{"formula": "NbW3", "sg": "Immm, no. 71", "xc": "PBEsol+DMFT", "electronic heat capacity coefficient γ [mJ/(mol K²)]": 3.548}
{"formula": "Ti6In2O", "sg": "P-3m1", "xc": "PBEsol+DMFT", "electronic heat capacity coefficient γ [mJ/(mol K²)]": 31.347}